{"formula": "AgGaCr4S8", "sg": "F-43m", "xc": "r2SCAN", "mean Cr spin magnetic moment including the spin polarization it induces [μ_B]": 3}
{"formula": "LaMnF5", "sg": "C2/c", "xc": "r2SCAN+U", "mean Mn spin magnetic moment including the spin polarization it induces [μ_B]": 5}
{"formula": "FeZr2S4", "sg": "Cm", "case": "at 600 K", "xc": "r2SCAN", "κL ∥ a (within one 100 nm grain) [W/(m·K)]": 2.4, "phonon thermal conductivity in the b direction inside one 100 nm grain [W/(m·K)]": 4.7, "single-grain lattice thermal conductivity κl (c axis, 100 nm grain) [W/(m·K)]": 3.5}
{"formula": "AgMg2GaS4", "sg": "I-42m", "case": "at 600 K", "xc": "r2SCAN", "κL ∥ a (within one 100 nm grain) [W/(m·K)]": 1.3, "phonon thermal conductivity in the b direction inside one 100 nm grain [W/(m·K)]": 1.3, "single-grain lattice thermal conductivity κl (c axis, 100 nm grain) [W/(m·K)]": 1.1}
{"formula": "BaCrOsO6", "sg": "P312", "xc": "r2SCAN", "mean atomic volume [A^3/atom]": 14.5}
{"formula": "Cs4LiMn3Br12", "sg": "Im-3m", "xc": "r2SCAN+U+rVV10", "plasma frequency ωp [eV]": 1.17, "root-mean-square Fermi velocity [×10⁵ m/s]": 2.53, "electrical resistivity times electron MFP [×10⁻¹⁶ Ω m²]": 97.7, "spin polarisation of the current [%]": 100}
{"formula": "Sr3FeMoO7", "sg": "I4mm", "xc": "r2SCAN+U and PBEsol+U", "high-frequency dielectric constant": 5.65, "ε_ionic": 68.8, "optical refractive index": 2.38, "refractive index anisotropy (Δn)": 0.153, "sub-bandgap reflectance": 0.166, "αe [Å³ per formula unit]": 23.5}
{"formula": "RbCsAuBi", "sg": "Ama2", "xc": "HSE06", "softest optical mode frequency at q = 0 (negative if unstable) [1/cm]": 24.51}
{"formula": "MnTcO4F", "sg": "C2/m", "xc": "r2SCAN+U", "magnitude of CQ(Tc) [MHz]": 2.38, "position of the highest-frequency peak in the technetium NQR spectrum [MHz]": 0.375, "electric field gradient (EFG) Vzz at fluorine nuclei [×10²¹ V/m²]": 4.63, "F-site field-gradient asymmetry parameter": 0.99}
{"formula": "RhPSe", "sg": "P213", "xc": "r2SCAN", "hole Fröhlich coupling constant": 0.10, "Fröhlich α for electrons": 0.13}
{"formula": "Rb2Li2SiO4", "sg": "P-1", "case": "Mg dopant on a Li site, site 2i at 0.43 0.19 0.44, in the growth that favours it most", "xc": "r2SCAN with HSE06 band edges", "remark": "further charges may be stable", "E_form (EF at midgap) [eV]": 0.15}
{"formula": "Ba2Sr3P3H", "sg": "C2/m", "case": "(110) surface plane", "xc": "r2SCAN", "γ_surf [J/m2]": 0.68}